First-principles data

## LuAl23B48 (R-3m)
r2SCAN results
magnetic moment: 0.00 μB per formula unit

## Sr2CdN2 (I4/mmm)
r2SCAN results
magnetic moment: 0.00 μB per formula unit

## BPS$_3$ (R-3)
r2SCANh results
magnetic moment: 0.00 μB per formula unit

## Ca$_2$Be$_2$ZrN$_4$ (P-1)
r2SCAN results
magnetic moment: 0.00 μB per formula unit